When zinc sulfate [I-4] is calculated with DFT-PBE, the D_calc is 2.80 g/cm³, the energy relative to competing phases is -62 meV per atom and the E_coh per atom is 4.19 eV per atom. As measured, ZnSO4 (Pnma) has a density of 3.8 g/cm³ and a cohesive energy of 2389 kJ/mol (enthalpy of atomisation at 298.15 K). When strontium orthotellurate [P2_1/c] is calculated with DFT-PBE, the D_calc is 5.27 g/cm³, the energy relative to competing phases is -154 meV per atom and the E_coh per atom is 4.91 eV per atom. When Ba3CoH5 [I4/mcm] is calculated with DFT (r2SCAN), the D_calc is 4.98 g/cm³ and the E_coh per atom is 2.81 eV per atom. We ran r2SCAN+rVV10 on V2TeO6 [C2/c] and found that its D_calc is 5.12 g/cm³ and its E_coh per atom is 5.40 eV per atom. We ran DFT-PBE on Ta7V2O9 [P4/mmm] and found that its D_calc is 11.45 g/cm³, its energy relative to competing phases is 41 meV per atom, its E_coh per atom is 7.29 eV per atom and its D(EF) is 0.45 per eV per atom. When BaGaSn [P6_3/mmc] is calculated with DFT-PBEsol, the D_calc is 5.90 g/cm³ and the D(EF) is 0.49 per eV per atom. We ran DFT (r2SCAN) on CaMgTe2 [Pna2_1] and found that its D_calc is 3.68 g/cm³, its energy relative to competing phases is 131 meV per atom and its E_coh per atom is 3.45 eV per atom. We ran DFT (r2SCAN) on Ho2NiPt7 [Pm] and found that its D_calc is 17.41 g/cm³, its energy relative to competing phases is 235 meV per atom and its D(EF) is 0.57 per eV per atom.